Computed values

FrCr3S5 [C2/m] by DFT-r2SCAN → energy above the convex hull 0.0 meV per atom, density 4.84 g cm⁻³, formation energy per atom including spin-orbit coupling -1.149 eV atom⁻¹
hexagonal WS2(0001)/NaCl-type LiI(111) by r²SCAN+rVV10 → work of separation per unit area 0.29 J/m², minimum interfacial distance 2.62 Å, interface dipole barrier -0.18 eV
trirutile-type lithium hexafluoromolybdate(IV) by r²SCAN+U → Curie–Weiss θ 0.68 K
Pr2H2SeS [P-3m1] by DFT-r2SCAN → electron effective mass for density of states calculations 0.55 m_0, 300 K effective density of conduction-band states NC 1e+19 cm⁻³, energy separation to the next conduction band 0.00 eV, hole effective mass mp* 0.36 m_0, hole DOS mass mdh 0.74 m_0, hole effective density of states (Nv) at 300 K 1.6e+19 cm⁻³
LaPd3/β-Ga2O3(100) contact by r²SCAN with HSE06 band edges (remark: this method failed its lab check) → n-type barrier height 0.17 eV, p-type barrier height 4.02 eV
Rb3GdBr6 [C2] by r²SCAN+rVV10 → net magnetization 0.19 T
Au4Ti [No. 87] by DFT-r2SCAN → V/N 17.0 Å3/atom
Sn2GaMg2 [No. 36] by DFT-r2SCAN → dNN(Mg–Sn) 2.99 Å, dNN(Mg–Ga) 3.00 Å, distance between nearest tin atoms 3.05 Å